We ran r²SCAN on Cu₂MgO₄ in I4₁/a, tetragonal and found that its formation energy is -1.28 eV/atom.
We ran r²SCAN+rVV10 on Ba₂CeS₄ in Pbam, orthorhombic and found that its formation energy is -2.31 eV/atom.
We ran PET-MAD-S 1.6 (machine-learned potential) on Ir₃Al₄ in R-3m, rhombohedral and found that its formation energy is -0.89 eV/atom.
When SrLa2SnO6 in R-3 is calculated with DFT-LDA (remark: doubtful: it includes the strain energy of another functional's geometry), the formation energy is -3.13 eV/atom.